First-principles data

According to r2SCAN+U, monoclinic Tc3HfCu3CaO12 (space group P2_1/m) has a volume of 11 Å³/atom. At the HSE06 hybrid DFT level, monoclinic CaKPSe4 (space group P2_1/m) shows a calculated band gap of 2.5 eV.